- MnGe3Te4 in R3m: r²SCAN+rVV10 hole mass in the heaviest direction 0.25 mₑ, holes' distance to the next band at their edge 0.00 eV, electrons' least distance to the next band, among the states near their edge 0.00 eV, holes' least distance to the next band, among the states near their edge 0.00 eV